DFT results

compound & symmetry & theory & result \\
\hline
SnBiSbTe4 & R3m, rhombohedral & rev-vdW-DF2 & unit-cell volume (hexagonal axes, Z = 3) 700.4 Å³ \\
YLu2As3 & I4/mmm & SevenNet-l3i5 (machine-learned potential) & unit-cell volume 285.9 Å³; number of formula units Z 2 \\
AuTlI2Br2 & C2/c & vdW-DF-C09 & unit-cell volume 789.8 Å³; number of atoms in the cell 24 \\
Li2HgB2 & P-6m2 & DFT (PBE) & unit-cell volume (5 atoms) 65.40 Å³ \\
UO3 & P2/m, monoclinic & r2SCAN+rVV10 & unit-cell volume 187.9 Å³; number of formula units Z 3; volume per atom 15.66 Å³ \\
WMoS4 & P-3m1 & PET-MAD-S 1.6+D3(BJ) (machine-learned potential) & unit-cell volume (12 atoms) 214.9 Å³; volume per atom 17.90 Å³ \\
PbSbO2I & P2_1/m, monoclinic & DFT (PBEsol) & unit-cell volume (10 atoms) 235.7 Å³ \\
NaP3 & I4/mcm & DFT (LDA) & unit-cell volume 357.9 Å³; number of formula units Z 4 \\
Rb3KBa2Cu2 & P-3m1, trigonal & DFT (r2SCAN) & unit-cell volume 933.4 Å³; number of formula units Z 2 \\
K3CrO8 & I-42m, tetragonal & DFT (PBE) & unit-cell volume 361.4 Å³; number of atoms in the cell 24; volume per atom 15.06 Å³ \\
MgCd2HgSeTe3 & P1, triclinic & PET-MAD-S 1.6+D3(BJ) (machine-learned potential) & unit-cell volume 523.1 Å³; number of formula units Z 2 \\
3R-CuAlO2 & - & HSEsol & unit-cell volume (hexagonal axes) 116.8 Å³; number of formula units Z 3 \\